Simulation summary

* Ru2TiGa (P4/mmm): r²SCAN (remark: metallic, and in good metals electrons carry most of the heat) ratio of bulk modulus to shear modulus 2.22, P-wave velocity VP 6.22 km/s, S-wave velocity VS 3.30 km/s, average sound velocity 3.69 km/s, Debye temperature 456 K, lower limit of lattice thermal conductivity 1.2 W/mK
* Fe2Ni5Pd2 (C2/m, no. 12): PBEsol+DMFT largest paramagnetic-state d-shell local moment at long times 2.625 μB, max. d-shell μ_inst 2.820 μB